Crystal & Space group & Case & Method & Remark & Result \\
\hline
Li2Sc2Pd2PbSn & P-4m2 & - & r2SCAN shifted to the HSE06 gap & - & refractive index at long wavelengths 4.48; electronic permittivity 20.1; refractive index at 589 nm 4.54; birefringence at long wavelengths 0.006; birefringence at 589 nm 0.002; onset of direct absorption at 1 per μm 1.08 eV \\
(110) Au1 Cu2 P1 Se4 surface & #121 & top layer AuPSe$_{2}$, then Se & DFT (r2SCAN) & - & work function 5.6 eV \\
C4 Mg1 Sc3 & #71 & - & DFT (r2SCAN) & - & bulk modulus 146 GPa \\
amorphous Hf54La24Al11Ti11 oxide & - & - & r2SCAN+rVV10 & a learned potential made the glass; this method failed its lab check; its conductivities tend to be low & Allen-Feldman thermal conductivity (600 K) 0.928 W/(m K) \\
Pt1 Sc2 Y1 & #63 & - & DFT (r2SCAN) & - & states at the Fermi level per eV per atom of its element (Y 4d) 1.38; states at the Fermi level per eV per atom of its element (Sc 3d) 1.30; states at the Fermi level per eV per atom of its element (Pt 5d) 0.14 \\
La–Ni–P metallic glass (50 at.% La, 44 at.% Ni and 6 at.% P) & - & - & DFT (r2SCAN) & a learned potential made the glass; this method failed its lab check & total thermal conductivity at 300 K 3.79 W/(m K); electronic thermal conductivity at 300 K 3.47 W/(m K); vibrational thermal conductivity at 300 K 0.32 W/(m K) \\
Al2 O6 Sr3 & #139 & at 6 GPa & rigid-ion Morse (force field) & - & volume 12 Å³ per atom \\
Ca2Ge3O8 & C2/m & at 600 K & DFT (r2SCAN) & - & lattice thermal conductivity (a) 3.6 W/(m K); lattice thermal conductivity (b) 3.4 W/(m K); lattice thermal conductivity (c) 5.0 W/(m K) \\
In1 O6 Sr2 Tc1 & #14 & - & hybrid DFT (HSE06) & - & theoretical band gap 1.4 eV \\
Al1 Ga2 Zn4 & #166 & - & DFT (r2SCAN) & - & resistivity times mean free path along worst axis 8.46 ×10⁻¹⁶ Ω m² \\
B8 O1 & #6 & at 600 kelvin & DFT (r2SCAN) & - & median free path (heat carriers) 110 nm; median speed (heat carriers) 7.9 km/s; median lifetime (heat carriers) 11 ps \\
Ca1 K2 O7 Ta2 & #139 & - & DFT (r2SCAN) & - & electrons per atom (filled shells, K 3p) 6.0; band centre from the valence band top (filled shells, K 3p) -11.92 eV; electrons per atom (filled shells, Ta 5d) 2.4; band centre from the valence band top (filled shells, Ta 5d) -3.79 eV; electrons per atom (filled shells, O 2p) 5.0; band centre from the valence band top (filled shells, O 2p) -2.27 eV \\
Al1 Au1 Sr2 & #160 & - & OFR2 & - & volume 35 Å³ per atom \\
Au4 Pd1 Ti1 & #12 & - & DFT (r2SCAN) & - & mean Bader basin volume (Ti) 10.0 Å³; mean Bader basin volume (Pd) 16.0 Å³; mean Bader basin volume (Au) 18.4 Å³ \\
Ag(111)/GeO$_{2}$(100) (rutile structure) & - & - & r2SCAN+rVV10 & this method failed a lab check: a work of adhesion's change between two substrates & work of separation 0.63 J/m²; work of adhesion (at most twice the metal's surface energy) 0.63 J/m²; contact angle 119 degrees \\
Co2 Fe1 Ti3 & #123 & - & DFT (r2SCAN) & metallic, and in good metals electrons carry most of the heat & bulk over shear modulus 1.69; longitudinal sound speed 6.36 km/s; transverse sound speed 3.66 km/s; mean sound speed 4.06 km/s; Debye temperature 510 K; minimum lattice thermal conductivity 1.4 W/(m K) \\
As1 Ga1 In1 Sb1 & #156 & biaxial ε$_{∥}$ = -0.75%, (11$\bar{2}$0) plane & DFT (PBEsol) & - & lowest optical phonon at the zone centre (negative if imaginary) 25.08 cm⁻¹ \\
BiAs3S6 & P21/m & - & r2SCAN+rVV10 & - & mean Bader basin volume (Bi) 21.3 Å³; mean Bader basin volume (As) 17.2 Å³; mean Bader basin volume (S) 25.7 Å³ \\
Mg3 Ru1 Zn8 & #156 & - & DFT (r2SCAN) & - & width of hyperbolic range 0.00 eV; mean interband ε2 from 800 to 2500 nm 51 \\
Ag2 Ca1 Zn1 & #63 & - & DFT (r2SCAN) & - & quadrupole coupling size (Zn) 8.23 MHz; highest NQR line (Zn) 2.29 MHz \\
Ca1 Ge3 Pt4 Sr2 & #115 & - & DFT (r2SCAN) & - & reflectance (450 nm) 38 %; reflectance (550 nm) 45 %; reflectance (633 nm) 46 %; reflectance (650 nm) 48 % \\
Bi1 Ca2 Nb1 O6 & #12 & - & SCAN & - & hole mass (harmonic mean over directions) 0.514 m_e \\
Pd1 Se1 Y2 & #63 & - & DFT (r2SCAN) & - & field gradient Vzz (Se) 2.50 ×10²¹ V/m²; field gradient's asymmetry (Se) 0.10 \\
Ba1 Ga1 P1 Zn2 & #107 & - & DFT (r2SCAN) & - & volume 21 Å³ per atom \\